Computed values

Within r²SCAN + spin-orbit coupling, conduction electrons in klockmannite CuSe (remark: The undoped crystal's own electrons and holes change the coefficient by 10 μV/K or more up to 10²¹ per cm³ at 300 K, up to 10²¹ at 600 K and up to 10²¹ at 900 K, and the second set's often at heavier doping and lower temperature too. Those values, of which some even have their sign reversed, hang on the overlap, and on giving electrons and holes the same relaxation time. r2SCAN can close a real gap) is found to have a Seebeck coefficient S at T = 600 K and doping concentration 1e+18 cm⁻³ of 16 μV K⁻¹, a Seebeck coefficient S at T = 600 K and doping concentration 1e+19 cm⁻³ of 16 μV K⁻¹, a Seebeck coefficient S at T = 600 K and doping concentration 1e+20 cm⁻³ of 16 μV K⁻¹ and a Seebeck coefficient S at T = 600 K and doping concentration 1e+21 cm⁻³ of 19 μV K⁻¹.

Holes in the valence band of GaSiTe₃ (P3̄1m, trigonal) was studied in HSE06 + spin-orbit coupling, where its Seebeck coefficient S at T = 600 K and doping concentration 1e+18 cm⁻³ equals 238 μV K⁻¹, its Seebeck coefficient S at T = 600 K and doping concentration 1e+19 cm⁻³ equals 320 μV K⁻¹, its Seebeck coefficient S at T = 600 K and doping concentration 1e+20 cm⁻³ equals 182 μV K⁻¹ and its Seebeck coefficient S at T = 600 K and doping concentration 1e+21 cm⁻³ equals 103 μV K⁻¹.